First-principles data

Compound  Space group  Theory  Result
tetragonal Na5Ho4Si4O16F  I-4  DFT-r2SCAN  rms displacement at 298 K (O, c) 0.089 Å; rms displacement at 298 K (O, perpendicular to c) 0.087 Å; rms displacement at 298 K (F, c) 0.113 Å; rms displacement at 298 K (F, perpendicular to c) 0.092 Å
orthorhombic Sc2Se3  Fddd  DFT-r2SCAN  rms displacement at 298 K (Sc, a) 0.095 Å; rms displacement at 298 K (Sc, b) 0.094 Å; rms displacement at 298 K (Sc, c) 0.090 Å; rms displacement at 298 K (Se, a) 0.090 Å; rms displacement at 298 K (Se, b) 0.089 Å; rms displacement at 298 K (Se, c) 0.089 Å
trigonal Rb2HfF6  P-3m1  DFT-r2SCAN  rms displacement at 298 K (Rb, c) 0.147 Å; rms displacement at 298 K (Rb, perpendicular to c) 0.138 Å; rms displacement at 298 K (Hf, c) 0.117 Å; rms displacement at 298 K (Hf, perpendicular to c) 0.106 Å; rms displacement at 298 K (F, c) 0.168 Å; rms displacement at 298 K (F, perpendicular to c) 0.167 Å
hexagonal Sr3Ta6Si4O26  P-62m  DFT-r2SCAN  rms displacement at 298 K (O, c) 0.090 Å; rms displacement at 298 K (O, perpendicular to c) 0.107 Å
orthorhombic Ba3VS5  Pnma  r2SCAN+rVV10  rms displacement at 298 K (S, a) 0.116 Å; rms displacement at 298 K (S, b) 0.115 Å; rms displacement at 298 K (S, c) 0.117 Å
orthorhombic GaVO3  Cmcm  r2SCAN+U  rms displacement at 298 K (O, a) 0.069 Å; rms displacement at 298 K (O, b) 0.065 Å; rms displacement at 298 K (O, c) 0.073 Å
SrAg2Ge2  I4/mmm  DFT-r2SCAN  rms displacement at 298 K (Sr, c) 0.104 Å; rms displacement at 298 K (Sr, perpendicular to c) 0.095 Å; rms displacement at 298 K (Ag, c) 0.109 Å; rms displacement at 298 K (Ag, perpendicular to c) 0.118 Å; rms displacement at 298 K (Ge, c) 0.096 Å; rms displacement at 298 K (Ge, perpendicular to c) 0.101 Å
hexagonal Ga2O3  P63/mmc  DFT-r2SCAN  rms displacement at 298 K (Ga, c) 0.076 Å; rms displacement at 298 K (Ga, perpendicular to c) 0.061 Å; rms displacement at 298 K (O, c) 0.072 Å; rms displacement at 298 K (O, perpendicular to c) 0.070 Å
tetragonal ordered Fe3Ge0.5Si0.5  P4/mmm  DFT-r2SCAN  rms displacement at 298 K (Fe, c) 0.090 Å; rms displacement at 298 K (Fe, perpendicular to c) 0.082 Å; rms displacement at 298 K (Ge, c) 0.071 Å; rms displacement at 298 K (Ge, perpendicular to c) 0.087 Å; rms displacement at 298 K (Si, c) 0.077 Å; rms displacement at 298 K (Si, perpendicular to c) 0.108 Å
NiC2O4  P21/c  r2SCAN+U  rms displacement at 298 K (O, a) 0.070 Å; rms displacement at 298 K (O, b) 0.094 Å; rms displacement at 298 K (O, c) 0.095 Å
tetragonal Hf2Pd2GaSb  I-42d  DFT-r2SCAN  rms displacement at 298 K (Hf, c) 0.067 Å; rms displacement at 298 K (Hf, perpendicular to c) 0.068 Å; rms displacement at 298 K (Pd, c) 0.070 Å; rms displacement at 298 K (Pd, perpendicular to c) 0.070 Å; rms displacement at 298 K (Ga, c) 0.074 Å; rms displacement at 298 K (Ga, perpendicular to c) 0.078 Å
orthorhombic K4SnTe2Se2  Pnma  r2SCAN+rVV10  rms displacement at 298 K (K, a) 0.195 Å; rms displacement at 298 K (K, b) 0.172 Å; rms displacement at 298 K (K, c) 0.180 Å; rms displacement at 298 K (Sn, a) 0.147 Å; rms displacement at 298 K (Sn, b) 0.120 Å; rms displacement at 298 K (Sn, c) 0.139 Å
VOBr  Pmmn  r2SCAN+U+rVV10  rms displacement at 298 K (Br, a) 0.084 Å; rms displacement at 298 K (Br, b) 0.162 Å; rms displacement at 298 K (Br, c) 0.101 Å
tetragonal ordered In0.5Al0.5Se  I4/mcm  r2SCAN+rVV10  rms displacement at 298 K (In, c) 0.126 Å; rms displacement at 298 K (In, perpendicular to c) 0.143 Å; rms displacement at 298 K (Al, c) 0.085 Å; rms displacement at 298 K (Al, perpendicular to c) 0.114 Å; rms displacement at 298 K (Se, c) 0.100 Å; rms displacement at 298 K (Se, perpendicular to c) 0.106 Å
hexagonal Ba2CrNbO6  P63/mmc  r2SCAN+U  rms displacement at 298 K (O, c) 0.079 Å; rms displacement at 298 K (O, perpendicular to c) 0.080 Å
orthorhombic Ag2HgSI2  Cmc21  r2SCAN+rVV10  rms displacement at 298 K (S, a) 0.197 Å; rms displacement at 298 K (S, b) 0.169 Å; rms displacement at 298 K (S, c) 0.163 Å; rms displacement at 298 K (I, a) 0.176 Å; rms displacement at 298 K (I, b) 0.198 Å; rms displacement at 298 K (I, c) 0.198 Å